crystal & symmetry & case & method & maximum first-shell bond length around boron [angstrom] & out-of-plane strain normal to (001) [%] \\
\hline
dichromium boride & Fddd, No. 70 & +3.6% (001) biaxial strain & DFT (r2SCAN) & 2.254 & -1.873 \\